DFT results

r2SCAN gives SrHfTeO<sub>6</sub> (P-31c) a compression modulus of 97 GPa.
HSE06 predicts that Pd2PtSn (P4/mmm) has a lowest Γ-point phonon frequency excluding acoustic modes (imaginary reported as negative) of 94.91 1/cm.
strained cells' stresses (r²SCAN+rVV10) gives ordered Mg<sub>0.25</sub>Zn<sub>0.75</sub>O (Cm) a longitudinal modulus used as AMSET input of 203 GPa.
PET-MAD-S 1.6 (machine-learned potential) gives ordered ScTe<sub>0.5</sub>S<sub>0.5</sub> (R3m) a lowest Γ-point phonon frequency excluding acoustic modes (imaginary reported as negative) of 143.6 1/cm.
DD-RSH-CAM gives Ce on C's site in C (Fd-3m) a zero-phonon line for electron capture in charge state +1 of 4.05 eV and an average vibrational quantum for electron capture by a centre of charge +1 of 67 meV.
r2SCAN gives Hf<sub>3</sub>B (Cmcm) a mass density of 12.69 g cm⁻³, an energy above the lowest-energy combination of other phases of 117 meV/atom, a cohesive energy per atom of 6.60 eV per atom and a density of states at the Fermi level of 0.76 per eV per atom.
r2SCAN gives CmMnSbO (P4/nmm) a VB1–VB2 splitting in the spin channel of the VBM of 0.00 eV.
r2SCAN predicts that ThRh<sub>2</sub>Cd (P4/mmm) has an electric field gradient V<sub>zz</sub> at Cd of -1.80 ×10²¹ V/m² and an EFG asymmetry parameter η at the Cd site of 0.00.
r2SCAN gives Y<sub>2</sub>RhIn<sub>3</sub> (Pmm2) an optical absorption per unit volume of a small spherical particle in water between 400 and 700 nm of 18 μm²/μm³ and an optical absorption per unit volume of a small spherical particle in water between 700 and 1350 nm of 5.2 μm²/μm³.
PET-OMAD-S (machine-learned potential) predicts that the neutral Se vacancy (V<sub>Se</sub>) (next to 3 Ti) in TiMo<sub>3</sub>Se<sub>2</sub>Te<sub>6</sub> (P3m1) (36-atom cell, chemical potentials of the pure elements) (remark: doubtful: it includes the strain energy of another functional's geometry) has a ΔE<sub>f</sub> of 1.28 eV.
r²SCAN+rVV10 with HSE06 band edges predicts that Al on Sn's site in Cd2Sn2AsP3 (C2) has a charge-state transition level (0/-1) referenced to the VBM of 0.02 eV and a charge-state transition level (0/-1) under the CBM of 0.94 eV.
r2SCAN gives Sr<sub>3</sub>MoO<sub>6</sub> (P2<sub>1</sub>/c) a wavenumber of the most intense Raman band of 767 1/cm, a percentage of the total Raman spectral area in the strongest line of 43, a Raman efficiency (strongest line) of 330 ×10⁻⁹ per cm per sr, a spectrally integrated Raman efficiency (all bands) of 780 ×10⁻⁹ per cm per sr and an average electronic permittivity ε<sub>el</sub> of 4.20.
r2SCAN predicts that CoRh<sub>5</sub>Ir<sub>6</sub> (Immm) has a Co-projected spin moment magnitude from a calculation with spin-orbit coupling of 2.01 μ_B and a Rh-projected spin moment magnitude from a calculation with spin-orbit coupling of 0.12 μ_B.
MACE-MPA-0 (machine-learned potential) gives TiCu<sub>2</sub>Ir (Pmm2) a lowest Γ-point phonon frequency excluding acoustic modes (imaginary reported as negative) of 99.19 1/cm.
HSE06 predicts that the (001) surface of LaAlGe2 (Cmcm) (11.8 Å film) has a work function Φ of 3.55 eV.
r2SCAN gives Sr<sub>2</sub>MgCrN<sub>4</sub> (Pmmn) a hull distance of 49 meV/atom, a cohesive energy per atom of 4.46 eV per atom and a mass density of 4.25 g cm⁻³.
r2SCAN gives NbF (C2/m) a computed band-gap energy of 0.00 eV.
HSE06 predicts that ScCu<sub>4</sub>Au (F-43m) (with the lattice vectors of ScNi<sub>4</sub>Au) has a lowest Γ-point phonon frequency excluding acoustic modes (imaginary reported as negative) of 97.44 1/cm.
PBEsol predicts that MnCo<sub>2</sub>Sn (Fm-3m) (+3% (001) biaxial strain) (remark: without LO-TO splitting) has a highest Γ-point phonon frequency of 237 1/cm.
r²SCAN+rVV10 predicts that a film of TaRu(101) on Nb<sub>3</sub>Sn(110) has a work of separation of 4.99 J/m^2, a minimum interfacial distance of 2.70 Å and a contact potential difference Φ(TaRu) − Φ(Nb<sub>3</sub>Sn) of 1.01 eV.
r²SCAN with HSE06 band edges gives the Mg vacancy (V<sub>Mg</sub>) in Ca<sub>2</sub>MgWO<sub>6</sub> (P2<sub>1</sub>/c) (at the chemical potential limit most favorable to the defect) (remark: further charges may be stable) a defect formation energy ΔH<sub>D</sub>,q (q = +1, E<sub>F</sub> = E<sub>V</sub>) of 2.87 eV, a defect formation energy ΔH<sub>D</sub>,q (q = 0, E<sub>F</sub> = E<sub>V</sub>) of 4.70 eV, a defect formation energy ΔH<sub>D</sub>,q (q = -1, E<sub>F</sub> = E<sub>V</sub>) of 5.46 eV and a defect formation energy ΔH<sub>D</sub>,q (q = -2, E<sub>F</sub> = E<sub>V</sub>) of 6.94 eV.
r2SCAN predicts that MgAu<sub>2</sub>ZnGa (P3m1) has an unscreened plasma energy of the conduction electrons of 6.24 eV, a lowest plasmon energy of 10.91 eV, a negative of the ratio of the real to the imaginary part of the permittivity at 633 nm of 0.12, a percentage of solar radiation absorbed by an opaque slab of 38 %, a fraction of daylight transmitted by a 10-nm-thick film of 20 % and a hyperbolic spectral bandwidth Δ(ħω) of 0.00 eV.
r²SCAN+rVV10 gives La<sub>7</sub>C<sub>2</sub>Bi<sub>3</sub> (Cmmm) an E<sub>f</sub> of -0.75 eV per atom.
r²SCAN with spin–orbit coupling gives free carriers (electrons) in Sr<sub>3</sub>CaPtO<sub>6</sub> (R-3c) a maximum S²σ/τ at 300 K of 20 ×10¹⁰ W/(m K² s), a maximum S²σ/τ at 600 K of 24 ×10¹⁰ W/(m K² s) and a maximum S²σ/τ at 900 K of 23 ×10¹⁰ W/(m K² s).